ReGa2 (space group P63/mmc); r²SCAN+SOC; density of states within about 0.2 eV of the Fermi level: 0.361 states/eV per atom